Within r2SCAN+U, USr2Rb3O6 (C2/m, No. 12) is found to have a Rb RMS displacement per axis at 298 K of 0.122 Å, a Sr RMS displacement per axis at 298 K of 0.084 Å, a U RMS displacement per axis at 298 K of 0.067 Å and an O RMS displacement per axis at 298 K of 0.093 Å. NaCl-type LaP was studied in r2SCAN+rVV10, where its La RMS displacement per axis at 298 K equals 0.076 Å and its P RMS displacement per axis at 298 K equals 0.084 Å. V2HfCaO8 (I-4m2, No. 119) was studied in r²SCAN, where its Ca RMS displacement per axis at 298 K equals 0.074 Å, its Hf RMS displacement per axis at 298 K equals 0.066 Å, its V RMS displacement per axis at 298 K equals 0.066 Å and its O RMS displacement per axis at 298 K equals 0.095 Å. MgFe2O4 (Fd-3m) was studied in r2SCAN+U, where its Mg RMS displacement per axis at 298 K equals 0.071 Å, its Fe RMS displacement per axis at 298 K equals 0.067 Å and its O RMS displacement per axis at 298 K equals 0.071 Å. Within r²SCAN, Ga2GeO4F2 (Pnma, No. 62) is found to have a Ga RMS displacement per axis at 298 K of 0.063 Å, a Ge RMS displacement per axis at 298 K of 0.056 Å, an O RMS displacement per axis at 298 K of 0.072 Å and a F RMS displacement per axis at 298 K of 0.093 Å. SmBr3 (Cmcm, No. 63) was studied in r2SCAN+rVV10, where its Sm RMS displacement per axis at 298 K equals 0.110 Å and its Br RMS displacement per axis at 298 K equals 0.119 Å. Within r²SCAN, YCo(CN)6 (P63/mmc) is found to have an Y RMS displacement per axis at 298 K of 0.087 Å, a Co RMS displacement per axis at 298 K of 0.088 Å, a C RMS displacement per axis at 298 K of 0.124 Å and a N RMS displacement per axis at 298 K of 0.166 Å. Within r²SCAN, La2MgTiO6 (P21/c) is found to have a La RMS displacement per axis at 298 K of 0.074 Å, a Mg RMS displacement per axis at 298 K of 0.066 Å, a Ti RMS displacement per axis at 298 K of 0.062 Å and an O RMS displacement per axis at 298 K of 0.082 Å.